DFT results

Within r2SCAN+U, Li<sub>2</sub>Ag<sub>3</sub>PuO<sub>6</sub> (C2/m) is found to have a cell volume of 308.2 Å³ and a number of atoms in the cell of 24. La<sub>9</sub>Fe<sub>2</sub>Sn<sub>3</sub> (P-3m1) was studied in PET-OMat-S (machine-learned potential), where its cell volume equals 427.1 Å³ and its number of atoms in the cell equals 14. RhCoAl<sub>2</sub> (Fm-3m) was studied in PET-OMAD-S (machine-learned potential), where its cell volume equals 195.8 Å³, its number of formula units Z equals 4 and its volume per atom equals 12.24 Å³. Lu<sub>2</sub>BiInO<sub>6</sub> (R3) was studied in r2SCAN+U, where its cell volume (hexagonal axes, Z = 3) equals 420.0 Å³. BeZnSi<sub>2</sub>P<sub>4</sub> (I-4) was studied in HSE06, where its cell volume equals 284.8 Å³, its number of atoms in the cell equals 16 and its volume per atom equals 17.80 Å³. Within SevenNet-l3i5 (machine-learned potential), CsPbHBr<sub>2</sub> (P4/mmm) is found to have a cell volume (Z = 1) of 171.9 Å³. Within PBE, TiSi2O6 (C2) is found to have a cell volume (Z = 2) of 276.6 Å³. Within PBE+U, Ba<sub>2</sub>EuCd<sub>3</sub>O<sub>6</sub> (P6<sub>3</sub>22) is found to have a cell volume of 496.8 Å³, a number of formula units Z of 2 and a volume per atom of 20.70 Å³. Within r2SCAN+rVV10, BaSrTaSbO<sub>6</sub> (R3) is found to have a cell volume (hexagonal axes, Z = 3) of 480.6 Å³. Within GAM, ScMnFe4 (F-43m) is found to have a cell volume of 349.7 Å³ and a number of atoms in the cell of 24. AuCu (Pm-3m) was studied in EAM (force field), where its cell volume (2 atoms) equals 28.99 Å³ and its volume per atom equals 14.50 Å³. Within optB88-vdW, Mg<sub>2</sub>NiCu<sub>3</sub> (R-3m) is found to have a cell volume (hexagonal axes, Z = 3) of 251.8 Å³.